{"compound": "monoclinic HfIr", "space_group": "P2_1/m", "method": "r2SCAN meta-GGA", "Hf 5d PDOS per atom integrated over occupied states": 3.0, "Hf 5d-band center vs. EF (occupied states) [eV]": -3.02, "Ir 5d PDOS per atom integrated over occupied states": 8.0, "Ir 5d-band center vs. EF (occupied states) [eV]": -3.14}
{"compound": "hexagonal Rb2Zn2AsP", "space_group": "P-6m2", "method": "r2SCAN+rVV10", "As 4p PDOS per atom integrated over occupied states": 4.7, "occupied As 4p band centre relative to the VBM [eV]": -2.14, "P 3p PDOS per atom integrated over occupied states": 4.7, "occupied P 3p band centre relative to the VBM [eV]": -2.22}